First-principles data

[PBEsol+DMFT at 600 K with a fixed double counting] Sm2MnRu2RhSi4 in C222, double counting: fixed, kelvin: 600 (remark: 4f levels left out): magnetic ions' share of the states at the poorer edge of the gap by DMFT, taken as 0 if there is no gap or a wide band sets it = 0.0 %